crystal	symmetry	case	theory	remark	result
TiVO4	C2/m	-	r²SCAN+U	-	isochoric specific heat capacity (298 K) 0.668 J/g·K
indium tin telluride InSnTe	R3̄m, No. 166	-	r²SCAN+rVV10	-	Pugh's ductility index (B/G) 1.83; longitudinal speed of sound 2.91 km s⁻¹; transverse sound velocity 1.64 km s⁻¹; v_m 1.82 km s⁻¹; Debye temperature T_D 164 K; minimum lattice thermal conductivity 0.32 W/(m K)
amorphous Si62C38 at 2.555 g/cm³	-	-	r²SCAN+rVV10	a learned potential made the glass	harmonic vibrational heat capacity per unit mass at 500 K 0.960 J/g·K; harmonic vibrational heat capacity per unit mass at 600 K 1.01 J/g·K
LaCu4In8	I4/mmm	-	r²SCAN	-	mean Bader charge on lanthanum atoms 1.34 e; mean Bader charge on copper atoms -0.24 e; mean Bader charge on indium atoms -0.05 e
cesium zinc hydride CsZnH₃	P2₁/c, No. 14	-	r²SCAN	-	average volume of cesium atoms by Bader partitioning 40.4 Å3; average volume of zinc atoms by Bader partitioning 17.3 Å3; average volume of hydrogen atoms by Bader partitioning 13.4 Å3
TiFeSb	F-43m	(110) surface, ending in TiFeSb over TiFeSb	r²SCAN	-	local magnetic moment of the topmost Ti atoms 1.05 μ_B; local magnetic moment of the topmost Fe atoms 2.73 μ_B
1L-WTe₂/1L-Mo₀.₇₅W₀.₂₅Te₂	-	-	r²SCAN+rVV10	-	binding energy between the layers 17.20 meV/Å²; interlayer spacing 3.899 Å
LaIr2Al3	Cmcm	(110) surface, 18.5 Å film	N12	-	WF 3.0 eV
C20H18I4N4O2	P-1	-	r²SCAN+rVV10	-	C45 2.4 GPa; C46 0.4 GPa; C56 1.1 GPa
Mg₃(PO₄)₂·8H₂O	C2/c, No. 15	-	r²SCAN+rVV10	-	hole density-of-states effective mass 16 mₑ; effective valence band density of states (300 K) 1.6e+21 cm^-3; VB1–VB2 splitting 0.00 eV
intermetallic BaSrCa₂In₄	R3̄m, No. 166	-	r²SCAN	-	C11 61.8 GPa; C12 18.1 GPa; C13 17.0 GPa; C33 60.6 GPa; C44 15.7 GPa; C14 -7.4 GPa
cadmium aluminum selenide Cd₂Al₂Se₅	P3̄m1, No. 164	-	LDA	without LO-TO splitting	ω_max(Γ) 461 cm⁻¹
zirconium titanium nickel silicide ZrTiNi₂Si₂	P4̄m2, No. 115	-	GGA-PBEsol	doubtful	electron effective mass 0.71 mₑ
Cd1 Mg4 Se2 Te3	R3m, No. 160	-	HSE	-	calculated electronic band gap 2.2 eV
As2 N1 P1 Sr6	P2₁/c, No. 14	-	r²SCAN+rVV10	-	hole effective mass m_h* at 2° from the (001) normal 1.4 mₑ; m_h* (∥ b) 3.2 mₑ; hole eff. mass (2° from a) 3.4 mₑ
nickel iridium sulfide NiIr₂S₄	Fd3̄m, No. 227	-	r²SCAN	-	calculated E_g (with SOC) 0.00 eV
B5 Cd1 K3 O10	P2₁/c, No. 14	-	revPBE	it relaxed far from the starting structure	calculated smallest direct band-gap energy E_g,dir 3.76 eV
CuAgAl	I4mm	-	r²SCAN	-	C11 143 GPa; C12 134 GPa; C13 105 GPa; C33 166 GPa; C44 83.7 GPa; C66 87.3 GPa
monoclinic zirconia	P2₁/c, No. 14	Ge_Zr–Al_Zr center	HSE	-	(0/−1) defect level above the top of the valence band 1.03 eV; (0/−1) defect level below the bottom of the conduction band 4.18 eV; (−1/−3) defect level above the top of the valence band 3.83 eV; (−1/−3) defect level below the bottom of the conduction band 1.38 eV
1T-hafnium ditelluride	P3̄m1, No. 164	-1.2% biaxial strain in the (0001) plane	r²SCAN+D3(BJ)	-	DOS near E_F (about ±0.2 eV) 0.203 states/eV per atom; mean Fermi velocity ⟨v_F⟩ 4.231 10⁵ m/s; strain energy 2.605 meV atom⁻¹; avg. in-plane stress (+ = tension) -1.184 GPa
mercury indium hafnium bromide HgIn₂HfBr₆	P1, No. 1	-	r²SCAN+rVV10	-	number of electrons in occupied 5d states per Hg atom 10; band center ε_5d − E_VBM of occupied Hg states -5.93 eV; number of electrons in occupied 5s states per In atom 1.8; band center ε_5s − E_VBM of occupied In states -3.35 eV; number of electrons in occupied 5p states per In atom 1.1; number of electrons in occupied 5d states per Hf atom 2.5
indium aluminum antimonide In₄AlSb₅	Imm2, No. 44	-	HSE	-	calculated electronic band gap 0.6 eV
cubic perovskite strontium titanate	-	Mo_Sr center, in the growth that favours it most	r²SCAN with HSE06 band edges	further charges may be stable; The perfect crystal gains by a distortion that a defect or a carrier set off in another calculation, so it is probably unstable at 0 K, and these numbers are for the undistorted form	E_form at the VBM (q = +2) -3.51 eV
Gd2SnAt2	P-3m1	-	r²SCAN+rVV10 shifted to the HSE06 gap	-	calculated absorption onset relative to the band gap 0.42 eV; threshold energy for direct absorption of 10 per micrometer 0.77 eV; absorption coefficient at 589 nm from direct transitions 21 per μm; photovoltaic efficiency limit of a 0.5 μm film from direct optical transitions 2.9 %